First-principles data

Ti$_3$Ni$_2$Pd$_2$As$_4$ (Pm, #6) by DFT (r2SCAN) → resistivity times mean free path along worst axis 165 ×10⁻¹⁶ Ω m²
Sr2Pt4Ga3Sn (P-4m2) by DFT (r2SCAN) → resistivity times mean free path along worst axis 38.1 ×10⁻¹⁶ Ω m²
Sc$_3$As (Cmcm, #63) by DFT (r2SCAN) → resistivity times mean free path along worst axis 83.0 ×10⁻¹⁶ Ω m²
CaZn$_2$Al$_3$ (P6/mmm, #191) by DFT (r2SCAN) → resistivity times mean free path along worst axis 10.5 ×10⁻¹⁶ Ω m²
Ca$_2$NiCu$_3$Ge$_4$ (P-4m2, #115) by DFT (r2SCAN) → resistivity times mean free path along worst axis 20.0 ×10⁻¹⁶ Ω m²
Y$_4$PdSn$_3$ (Pmm2, #25) by DFT (r2SCAN) → resistivity times mean free path along worst axis 52.1 ×10⁻¹⁶ Ω m²
Mg5PdAu4 (P4/mmm) by DFT (r2SCAN) → resistivity times mean free path along worst axis 11.7 ×10⁻¹⁶ Ω m²
Ag$_3$Zn$_8$Ga$_2$ (R-3m, #166) by DFT (r2SCAN) → resistivity times mean free path along worst axis 15.0 ×10⁻¹⁶ Ω m²
HfTiSn (P-62m) by DFT (r2SCAN) → resistivity times mean free path along worst axis 74.5 ×10⁻¹⁶ Ω m²
LaZn$_3$Ge$_2$ (C2/m, #12) by DFT (r2SCAN) → resistivity times mean free path along worst axis 24.8 ×10⁻¹⁶ Ω m²
Au$_2$PdGa (Fmmm, #69) by DFT (r2SCAN) → resistivity times mean free path along worst axis 17.2 ×10⁻¹⁶ Ω m²
Sr3Rh3Sn (Cmcm) by DFT (r2SCAN) → resistivity times mean free path along worst axis 53.0 ×10⁻¹⁶ Ω m²
MgPdAu6 (Fmmm) by DFT (r2SCAN) → resistivity times mean free path along worst axis 12.1 ×10⁻¹⁶ Ω m²
TiRh$_2$Au (P4/mmm, #123) by DFT (r2SCAN) → resistivity times mean free path along worst axis 16.2 ×10⁻¹⁶ Ω m², spin polarisation of current -33 %
PdRuO$_4$ (Cmmm, #65) by DFT (r2SCAN) → resistivity times mean free path along worst axis 32.2 ×10⁻¹⁶ Ω m²
CaSc$_5$Se$_6$ (C2/m, #12) by DFT (r2SCAN) → resistivity times mean free path along worst axis 22.4 ×10⁻¹⁶ Ω m²